Computed values

2H-YCuO2 (P63/mmc, #194), T/K = 300 by r2SCAN => a-axis phonon thermal conductivity κ_ph 20 W m⁻¹ K⁻¹, lattice thermal conductivity along the b axis 20 W m⁻¹ K⁻¹, lattice thermal conductivity along the c axis 28 W m⁻¹ K⁻¹
Mn3TiO8 (P63mc, #186), T/K = 300 by r2SCAN+U => κ_L 22 W m⁻¹ K⁻¹, phonon thermal conductivity of the isotopically pure crystal 22 W m⁻¹ K⁻¹, lattice contribution to the thermal conductivity with 100 nm grains 9.7 W m⁻¹ K⁻¹, lattice heat diffusivity 7.9 mm²/s, volumetric heat capacity at constant volume 2.78 MJ/(m³ K), anharmonic linewidth/frequency (heat-capacity-weighted, %) 0.80
Zn2OS (I-42d), at 300 K by r2SCAN => a-axis phonon thermal conductivity κ_ph 20 W m⁻¹ K⁻¹, lattice thermal conductivity along the b axis 20 W m⁻¹ K⁻¹, lattice thermal conductivity along the c axis 22 W m⁻¹ K⁻¹
ZnIn2Se4 (P-42m, #111), T/K = 300 by r2SCAN+rVV10 => κ_L 6.1 W m⁻¹ K⁻¹, phonon thermal conductivity of the isotopically pure crystal 6.2 W m⁻¹ K⁻¹, lattice contribution to the thermal conductivity with 100 nm grains 3.4 W m⁻¹ K⁻¹, lattice heat diffusivity 4.1 mm²/s, volumetric heat capacity at constant volume 1.48 MJ/(m³ K), anharmonic linewidth/frequency (heat-capacity-weighted, %) 0.93